Computed values

At the r2SCAN level, CmP5 (P21/m, #11) shows a hole mass (at 10° from a) of 0.70 m_e, a hole mass (along b) of 0.71 m_e and a hole mass (at 10° from the normal to the ab plane) of 5.2 m_e.
According to r2SCAN, Bi2S3O12 (C2/c, #15) has a hole mass (along b) of 2.2 m_e, a hole mass (at 4° from c) of 7.7 m_e and a hole mass (at 4° from the normal to the bc plane) of 19 m_e.